Calculated properties

According to PBE, HfSiO$_4$ in Cmmm has a unit cell volume of 123.1 Å³ and a number of atoms in the cell of 12.
At the PBEsol level, Cd2GeSiO6 in R3 shows a volume of the conventional unit cell (hexagonal axes) of 325.2 Å³ and a number of atoms in the cell of 30.
At the PBE level, beta-Sn$_3$N$_4$ shows a volume of the unit cell (14 atoms) of 240.2 Å³.
According to r2SCAN+rVV10, Sn$_2$SeBr$_2$ in Pmn2$_1$ has a cell volume (Z = 2) of 310.3 Å³.
At the PBEsol level, BaSrMgB$_2$S$_6$ in Cm shows a volume of the unit cell (22 atoms) of 465.4 Å³.
According to PET-OMat-S (machine-learned potential), PdNi$_4$S$_8$ in F$\bar{4}$3m has a volume of the conventional unit cell (Z = 4) of 884.7 Å³ and a volume per atom of 17.01 Å³.
At the r2SCAN-L level, B2 MnV shows a unit cell volume (Z = 1) of 23.55 Å³.
According to r2SCAN+D4, AgBC$_4$P$_4$ in P$\bar{4}$3m has a unit cell volume (10 atoms) of 268.9 Å³.